DFT results

MgHfCoNi (F-43m) | r²SCAN | mean Bader charge (Mg): 1.57 e | mean Bader charge (Hf): 1.33 e | mean Bader charge (Co): -1.33 e | mean Bader charge (Ni): -1.57 e
PaRu3H (Pm-3m) | r²SCAN | mean Bader charge (Pa): 1.47 e | mean Bader charge (Ru): -0.43 e | mean Bader charge (H): -0.19 e
Zr6Rh16Si7 (#225) | r²SCAN | mean Bader charge (Zr): 1.65 e | mean Bader charge (Rh): -0.84 e | mean Bader charge (Si): 0.51 e
Gd3ONTe2 (#62) | r²SCAN | mean Bader charge (Gd): 1.89 e | mean Bader charge (O): -1.37 e | mean Bader charge (N): -1.74 e | mean Bader charge (Te): -1.29 e
Ba4PtN (#12) | r2SCAN+rVV10 | mean Bader charge (Ba): 0.87 e | mean Bader charge (Pt): -1.67 e | mean Bader charge (N): -1.83 e
Ni3CoTe8 (#12) | r2SCAN+rVV10 | mean Bader charge (Ni): 0.06 e | mean Bader charge (Co): 0.12 e | mean Bader charge (Te): -0.04 e
SrAuSn (#12) | r²SCAN | mean Bader charge (Sr): 1.39 e | mean Bader charge (Au): -1.13 e | mean Bader charge (Sn): -0.26 e
SrMgIn (#12) | r²SCAN | mean Bader charge (Sr): 1.30 e | mean Bader charge (Mg): 0.67 e | mean Bader charge (In): -1.97 e
Rb3TiF8 (#63) | r²SCAN | mean Bader charge (Rb): 0.93 e | mean Bader charge (Ti): 2.54 e | mean Bader charge (F): -0.67 e
LaNiIr (#74) | r²SCAN | mean Bader charge (La): 1.33 e | mean Bader charge (Ni): -0.26 e | mean Bader charge (Ir): -1.07 e
CaAgSn2 (#63) | r²SCAN | mean Bader charge (Ca): 1.37 e | mean Bader charge (Ag): -0.50 e | mean Bader charge (Sn): -0.44 e
Zr4NbNi4P4 (#87) | r²SCAN | mean Bader charge (Zr): 1.48 e | mean Bader charge (Nb): 0.26 e | mean Bader charge (Ni): -0.14 e | mean Bader charge (P): -1.40 e
VHI4 (#15) | r2SCAN+U+rVV10 | mean Bader charge (V): 1.42 e | mean Bader charge (H): 0.11 e | mean Bader charge (I): -0.38 e
CrVO4-type indium phosphate | r²SCAN | mean Bader charge (In): 2.13 e | mean Bader charge (P): 3.89 e | mean Bader charge (O): -1.51 e
HgAuF5 (#2) | r2SCAN+rVV10 | mean Bader charge (Hg): 1.41 e | mean Bader charge (Au): 1.54 e | mean Bader charge (F): -0.59 e
C6H8CuN10O2 (#14) | r2SCAN+rVV10 | mean Bader charge (Cu): 1.24 e | mean Bader charge (C): 1.01 e | mean Bader charge (O): -1.21 e | mean Bader charge (N): -0.64 e | mean Bader charge (H): 0.19 e
LaY3In2 (Pmc21) | r²SCAN | mean Bader charge (La): 0.74 e | mean Bader charge (Y): 1.26 e | mean Bader charge (In): -2.25 e
Fe2Ni8In (#12) | r²SCAN | mean Bader charge (Fe): 0.46 e | mean Bader charge (Ni): -0.17 e | mean Bader charge (In): 0.48 e
Li3Mn3TiO8 (#2) | r2SCAN+U | mean Bader charge (Li): 0.91 e | mean Bader charge (Mn): 1.79 e | mean Bader charge (Ti): 2.33 e | mean Bader charge (O): -1.30 e
LaPdAs (P63/mmc) | r²SCAN | mean Bader charge (La): 1.66 e | mean Bader charge (Pd): -0.66 e | mean Bader charge (As): -1.00 e
Ru2Ir3 (#15) | r²SCAN | mean Bader charge (Ru): 0.28 e | mean Bader charge (Ir): -0.19 e
HfFeZn11 (#12) | r²SCAN | mean Bader charge (Hf): 1.49 e | mean Bader charge (Fe): -0.08 e | mean Bader charge (Zn): -0.13 e
Ca2CrNbO6 (I4/m) | r2SCAN+U | mean Bader charge (Ca): 1.62 e | mean Bader charge (Cr): 1.91 e | mean Bader charge (Nb): 2.83 e | mean Bader charge (O): -1.33 e
Rb4Ru2OCl10 (#139) | r2SCAN+rVV10 | mean Bader charge (Rb): 0.87 e | mean Bader charge (Ru): 1.48 e | mean Bader charge (O): -0.75 e | mean Bader charge (Cl): -0.57 e
Ca2MnZrO6 (#14) | r2SCAN+U | mean Bader charge (Ca): 1.60 e | mean Bader charge (Mn): 2.04 e | mean Bader charge (Zr): 2.61 e | mean Bader charge (O): -1.31 e
C15H14FNO2 (#2) | r2SCAN+rVV10 | mean Bader charge (C): 0.17 e | mean Bader charge (H): 0.14 e | mean Bader charge (O): -1.24 e | mean Bader charge (N): -1.34 e | mean Bader charge (F): -0.69 e
RbTaCl6 (#15) | r2SCAN+rVV10 | mean Bader charge (Rb): 0.89 e | mean Bader charge (Ta): 2.62 e | mean Bader charge (Cl): -0.59 e
PdAu14Sn (Amm2) | r²SCAN | mean Bader charge (Pd): -0.05 e | mean Bader charge (Au): -0.06 e | mean Bader charge (Sn): 0.90 e
ScTe4 (#124) | r2SCAN+rVV10 | mean Bader charge (Sc): 1.63 e | mean Bader charge (Te): -0.41 e
TlCoUS3 (#63) | r²SCAN | mean Bader charge (Tl): 0.67 e | mean Bader charge (Co): 0.62 e | mean Bader charge (U): 2.00 e | mean Bader charge (S): -1.10 e
BaFePuO6 (#163) | r2SCAN+U | mean Bader charge (Ba): 1.71 e | mean Bader charge (Fe): 1.92 e | mean Bader charge (Pu): 2.74 e | mean Bader charge (O): -1.06 e
C11H13BrO (#4) | r2SCAN+rVV10 | mean Bader charge (C): 0.02 e | mean Bader charge (H): 0.09 e | mean Bader charge (O): -1.19 e | mean Bader charge (Br): -0.11 e